Formula	Space group	Case	Theory	Remark	Result
monoclinic scandium bismuth oxide ScBiO<sub>3</sub>	No. 9	-	PET-OMAD-S (machine-learned potential)	-	frequency of the lowest Γ-point optical mode (negative values denote imaginary frequencies) 21.35 cm-1
monoclinic Ga<sub>2</sub>Ag<sub>2</sub>GeO<sub>6</sub>	No. 12	-	r²SCAN	-	distance between the nearest germanium and oxygen atoms 1.87 angstrom; distance between the nearest gallium and oxygen atoms 1.96 angstrom; distance between the nearest silver and oxygen atoms 2.11 angstrom
PbMnI₄	C2/m, no. 12	-	r2SCAN+U+rVV10	-	net magnetic moment μ 0.0 μB per atom
tetragonal yttrium tin phosphide Y<sub>8</sub>Sn<sub>5</sub>P	No. 82	-	r²SCAN	-	DOS(E<sub>F</sub>) 0.62 per eV per atom
rhombohedral copper manganese titanium selenide Cu<sub>2</sub>MnTi<sub>3</sub>Se<sub>8</sub>	No. 166	-	r²SCAN	-	net magnetic moment μ 0.4 μB per atom
MnPd5Zn4	P4/mmm	-	r²SCAN	-	bulk elastic modulus 157 GPa
orthorhombic lithium zinc palladium fluoride Li<sub>2</sub>ZnPdF<sub>8</sub>	No. 65	-	r2SCAN shifted to the HSE06 gap	-	static index of refraction (electronic only) 1.67; high-frequency dielectric constant 2.78; refractive index at 589 nm 1.70; long-wavelength birefringence 0.069; Δn at 589 nm 0.076; V<sub>d</sub> 25
Ba7Ir2O13	P-1	-	r²SCAN	-	net magnetic moment μ 0.0 μB per atom
majindeite (Mo<sub>3</sub>Mg<sub>2</sub>O<sub>8</sub>)	-	-	GW (G0W0@r2SCAN)	-	quasiparticle residue at the top of the valence band 0.72; spectral weight of the quasiparticle peak at the CBM 0.71
cubic copper cobalt sulfide CuCo<sub>5</sub>S<sub>8</sub>	No. 216	-	r²SCAN	-	interband ε<sub>2</sub> at 3 eV 10; interband ε<sub>2</sub> at 5 eV 4.3
CrGeRuO6	P42nm	99Ru Mössbauer spectrum	r²SCAN	-	Ru Mössbauer isomer shift with respect to ruthenium metal -0.02 mm/s; Ru quadrupole coupling constant 0.22 mm/s; principal component of the electric field gradient at the ruthenium site 2.88 ×10²¹ V/m²; quadrupole asymmetry parameter for ruthenium 0.76
trigonal lead manganese iodide Pb<sub>2</sub>MnI<sub>6</sub>	No. 162	-	PBEsol+DMFT	-	computed energy band gap 3.1 eV
orthorhombic titanium molybdenum boride TiMoB<sub>2</sub>	No. 26	-	r²SCAN	-	interband ε<sub>2</sub> at 3 eV 17; interband ε<sub>2</sub> at 5 eV 13
orthorhombic manganese palladium telluride MnPd<sub>14</sub>Te	No. 38	-	r²SCAN	-	Mn 3d PDOS at E<sub>F</sub> (states/eV/Mn atom) 0.17; Pd 4d PDOS at E<sub>F</sub> (states/eV/Pd atom) 1.16; Te 5s PDOS at E<sub>F</sub> (states/eV/Te atom) 0.085; Te 5p PDOS at E<sub>F</sub> (states/eV/Te atom) 0.54
tetragonal magnesium cobalt gallium boride Mg<sub>2</sub>Co<sub>5</sub>GaB<sub>2</sub>	No. 127	-	r²SCAN	-	interband ε<sub>2</sub> at 3 eV 10; interband ε<sub>2</sub> at 5 eV 8.0
hexagonal intermetallic ZrPd<sub>2</sub>Be<sub>3</sub>	No. 191	-	r2SCAN with the coupling to phonons	-	r2SCAN Sommerfeld coefficient 23.47 mJ/(mol K²)
Ge2NbO6	Cmcm	-	r²SCAN	-	formation energy -2.1 eV per atom
tetragonal ZnBiO<sub>2</sub>F	No. 99	-	r2SCAN+rVV10	-	averaged Bi self-IFC 230 N/m; averaged Zn self-IFC 186 N/m; averaged O self-IFC 183 N/m; averaged F self-IFC 72 N/m
tetragonal potassium thallium fluoride KTl<sub>4</sub>F<sub>5</sub>	No. 87	-	r²SCAN	-	mean atoms-in-molecules (AIM) basin volume for K 17.9 Å3; mean atoms-in-molecules (AIM) basin volume for Tl 29.3 Å3; mean atoms-in-molecules (AIM) basin volume for F 15.7 Å3
Fe6Ti4O15	P-1	-	r2SCAN+U	-	electron band mass 14.00 m_e
ZrCu3Ga	P21/m	-	r²SCAN	-	Zr 4d PDOS at E<sub>F</sub> (states/eV/Zr atom) 1.25; Cu 3d PDOS at E<sub>F</sub> (states/eV/Cu atom) 0.12; Ga 4s PDOS at E<sub>F</sub> (states/eV/Ga atom) 0.049; Ga 4p PDOS at E<sub>F</sub> (states/eV/Ga atom) 0.34
monoclinic rubidium potassium ruthenium oxide Rb<sub>2</sub>KRuO<sub>4</sub>	No. 5	-	r²SCAN	-	size of the Ru NMR quadrupolar coupling C<sub>Q</sub> 22.1 MHz; highest-frequency Ru NQR line 5.90 MHz
rhombohedral Li<sub>6</sub>TeO<sub>6</sub>	No. 148	CB electrons	HSE06 with spin–orbit coupling	-	thermopower at 900 K for a doping level of 1e+18 cm⁻³ -569 μV/K; thermopower at 900 K for a doping level of 1e+19 cm⁻³ -372 μV/K; thermopower at 900 K for a doping level of 1e+20 cm⁻³ -185 μV/K
tetragonal intermetallic Rh<sub>4</sub>IrPd	No. 123	-	r²SCAN	-	bare intraband plasma frequency ħω_p 7.79 eV; unscreened plasma energy (minimum over polarisation directions) 7.18 eV; lowest plasmon energy 8.80 eV; −ε′/ε″ (633 nm) 1.2; opaque-surface solar absorptance α<sub>sol</sub> 17 %; T<sub>vis</sub> of a 10 nm film 11 %
monoclinic C<sub>14</sub>H<sub>18</sub>BrF<sub>2</sub>NO<sub>3</sub>	No. 4	-	r2SCAN+rVV10	-	N 2p electron count per atom (filled states) 3.9; occupied N 2p band center relative to the valence band maximum -4.62 eV; Br 4p electron count per atom (filled states) 5.0; occupied Br 4p band center relative to the valence band maximum -2.10 eV; F 2p electron count per atom (filled states) 5.2; occupied F 2p band center relative to the valence band maximum -5.94 eV
rhombohedral ruthenium nickel fluoride RuNiF<sub>6</sub>	No. 148	-	MS-PBEl	-	mean density of states in a window of roughly ±0.2 eV centred on E<sub>F</sub> 0.654 states/eV per atom; degree of spin polarisation around E<sub>F</sub> -100 %; largest on-site spin moment 1.766 Bohr magnetons
cubic radium lead bromide RaPb<sub>3</sub>Br<sub>8</sub>	No. 221	-	r2SCAN shifted to the HSE06 gap with spin–orbit coupling	-	direct absorption edge (α = 10 μm⁻¹) 3.57 eV; optical absorption coefficient for vertical transitions at a wavelength of 589 nm 0.00 per μm; photovoltaic efficiency limit of a 0.5 μm film from direct optical transitions 3.3 %
triclinic indium chromium fluoride In<sub>2</sub>CrF<sub>6</sub>	No. 2	-	r2SCAN+U	-	electron effective mass in a direction tilted 23 degrees from the a axis 0.70 m_e; m<sub>e</sub>* at 17° from the (010) plane normal 0.92 m_e; effective mass of electrons at an angle of 22° to the normal of the ab plane 2.1 m_e
TaP(101) [I4<sub>1</sub>md]/TiS<sub>2</sub>(0001) [P-3m1] stack	-	-	r2SCAN+rVV10	-	minimum distance across the interface d<sub>min</sub> 2.33 angstrom; potential step due to the interface dipole -1.21 eV
hexagonal intermetallic Sr<sub>2</sub>Mg<sub>12</sub>Zn<sub>7</sub>	No. 174	neutral vacant Zn site, Wyckoff 1e, x = 2/3, y = 1/3, z = 0, Zn-rich chemical potentials	r²SCAN	-	formation energy before geometry optimization 0.52 eV
cubic intermetallic TiCoBi	No. 216	-	r2SCAN with spin–orbit coupling	The undoped crystal's own electrons and holes change the coefficient by 10 μV/K or more up to 10¹⁹ per cm³ at 900 K, and the second set's often at heavier doping and lower temperature too. Those values hang on the gap, and on giving electrons and holes the same relaxation time. HSE06 gives these bands a gap of 1.10 eV	intrinsic carrier density at 600 K 4.1e+16 cm^-3; intrinsic carrier density at 900 K 2.1e+18 cm^-3
rhombohedral calcium chromium hafnium oxide CaCr<sub>2</sub>HfO<sub>6</sub>	No. 146	-	r2SCAN+U	-	elastic tensor component C<sub>11</sub> 331 GPa; elastic tensor component C<sub>12</sub> 159 GPa; elastic tensor component C<sub>13</sub> 113 GPa; elastic tensor component C<sub>33</sub> 214 GPa; elastic tensor component C<sub>44</sub> 99.1 GPa; elastic tensor component C<sub>14</sub> -8.1 GPa